Simulation summary

- AlInTe3 in P21/m, no. 11: HSE06+D3 volume of the conventional unit cell 354.0 Å³, number of atoms in the cell 10
- Cd2InLa3 in P4/mmm, no. 123: DFT (r2SCAN) conventional cell volume 183.8 Å³, number of formula units Z 1
- In2AlGaSSe3 in Pm: r²SCAN+D3(BJ) unit cell volume 208.8 Å³, number of atoms in the cell 8
- BaGe in Cmcm: PET-OMat-S (machine-learned potential) volume of the unit cell 273.0 Å³, number of atoms in the cell 8